Computed values

r2SCAN+rVV10 gives fcc Pd(111)/hexagonal SrPd$_5$(0001) a separation work of 3.42 J/m2, a shortest film–substrate distance of 2.71 angstrom and an interfacial contact potential of 0.288 eV. r2SCAN+rVV10 predicts that monoclinic ZrTe$_3$(001)/monoclinic MgV$_2$O$_6$(001) (remark: this method failed a lab check: work of separation) has a separation work of 0.253 J/m2. r2SCAN+rVV10 predicts that Fm-3m YSb(100) on P63/mmc NbSe2(0001) has a separation work of 0.72 J/m2, a shortest film–substrate distance of 2.95 angstrom and an interfacial contact potential of -1.69 eV. r2SCAN+rVV10 gives tetragonal NbPd$_3$(001)/tetragonal SnF$_4$(001) (remark: this method failed a lab check: work of separation) a separation work of 1.53 J/m2. r2SCAN+rVV10 predicts that Cmc21 BaMgF4(010) on F-43m GaAs(110) has a separation work of 0.548 J/m2, a shortest film–substrate distance of 2.21 angstrom and a potential step due to the interface dipole of -1.03 eV. r2SCAN+rVV10 gives fcc Co(100)/δ-Ni$_2$Si(001) a separation work of 4.09 J/m2, a shortest film–substrate distance of 2.33 angstrom and an interfacial contact potential of -0.0817 eV. r2SCAN+rVV10 predicts that hexagonal Ti$_2$AlC(0001)/tetragonal NbTe$_4$(111) has a separation work of 3.12 J/m2, a shortest film–substrate distance of 2.66 angstrom and an interfacial contact potential of 0.240 eV. r2SCAN+rVV10 gives orthorhombic BaB$_2$Se$_6$(001)/orthorhombic Ca$_3$AsN(100) a separation work of 0.630 J/m2 and a shortest film–substrate distance of 2.88 angstrom. r2SCAN+rVV10 gives R-3m PdCoO2(01-12) on Pm-3m LuMg(100) a separation work of 3.93 J/m2, a shortest film–substrate distance of 1.99 angstrom and an interfacial contact potential of 1.79 eV. r2SCAN+rVV10 gives Pt$_3$Sn(111)/LiNbO$_3$(11$\bar{2}$0) (remark: this method failed a lab check: a work of adhesion's change between two substrates) an ideal work of separation (W$_{sep}$) of 0.99 J/m2, an adhesion energy W$_{ad}$ (capped at twice the metal's surface energy) of 0.99 J/m2 and a contact angle (CA) of 115 °. r2SCAN+rVV10 predicts that fcc Pd(100)/orthorhombic MoP$_2$(010), fit 2 has a separation work of 3.44 J/m2, a shortest film–substrate distance of 2.23 angstrom and an interfacial contact potential of 0.312 eV. r2SCAN+rVV10 gives fcc Rh(100)/tetragonal CdSnP$_2$(100) (remark: this method failed a lab check: work of separation) a separation work of 3.27 J/m2. r2SCAN+rVV10 gives Cu$_3$Au(111)/polar orthorhombic hafnia-structured ZrO$_2$(110) (remark: this method failed a lab check: a work of adhesion's change between two substrates) an ideal work of separation (W$_{sep}$) of 1.25 J/m2, an adhesion energy W$_{ad}$ (capped at twice the metal's surface energy) of 1.25 J/m2 and a contact angle (CA) of 103 °. r2SCAN+rVV10 predicts that cubic TiN(100)/PbFCl-type NdSF(001) (remark: this method failed a lab check: work of separation) has a separation work of 0.683 J/m2. r2SCAN+rVV10 gives I4/mmm Pt2Si(101) on Im-3m Nb(110), fit 2 a separation work of 3.85 J/m2, a shortest film–substrate distance of 2.56 angstrom and an interfacial contact potential of 0.361 eV. r2SCAN+rVV10 gives rhombohedral RbYS$_2$(10$\bar{1}$4)/hexagonal WSe$_2$(0001) a separation work of 0.322 J/m2, a shortest film–substrate distance of 3.50 angstrom and a potential step due to the interface dipole of -0.296 eV. r2SCAN+rVV10 gives Immm CsS(011) on P-3m1 CaMg2Sb2(0001) a separation work of 0.30 J/m2, a shortest film–substrate distance of 2.68 angstrom and a potential step due to the interface dipole of -1.88 eV. r2SCAN+rVV10 predicts that fcc Pd(111)/monoclinic Ta$_2$O$_5$(100) (remark: this method failed a lab check: work of separation) has a separation work of 1.24 J/m2. r2SCAN+rVV10 predicts that fcc Pb(110)/rhombohedral LiPb(01$\bar{1}$2) has a separation work of 0.896 J/m2, a shortest film–substrate distance of 3.06 angstrom and an interfacial contact potential of 0.0463 eV. r2SCAN+rVV10 predicts that Ta(110) on CaF2(110) (fluorite structure) (remark: this method failed a lab check: a work of adhesion's change between two substrates) has an ideal work of separation (W$_{sep}$) of 0.760 J/m2, an adhesion energy W$_{ad}$ (capped at twice the metal's surface energy) of 0.765 J/m2 and a contact angle (CA) of 137 °. r2SCAN+rVV10 gives Fm-3m CaF2(111) on C2/m In2Si2O7(110) a separation work of 1.04 J/m2, a shortest film–substrate distance of 2.15 angstrom and a potential step due to the interface dipole of -0.76 eV. r2SCAN+rVV10 predicts that cubic VN(100)/orthorhombic NiSi(111), fit 2 has a separation work of 2.02 J/m2, a shortest film–substrate distance of 1.89 angstrom and an interfacial contact potential of -0.867 eV. r2SCAN+rVV10 predicts that P63mc CdS(0001)B on F-43m InP(111)A, fit 2 has a separation work of 1.65 J/m2, a shortest film–substrate distance of 2.50 angstrom and a potential step due to the interface dipole of -0.0640 eV. r2SCAN+rVV10 predicts that rhombohedral Ca$_2$AsI(10$\bar{1}$4)/cubic SrTiO$_3$(100) has a separation work of 0.938 J/m2, a shortest film–substrate distance of 2.37 angstrom and a potential step due to the interface dipole of 0.0156 eV.